First-principles data

According to hybrid DFT (HSE06), ordered MoS1.75Te0.25 (R3m) has a unit cell volume (hexagonal axes) of 681.5 Å³ and a number of atoms in the cell of 36.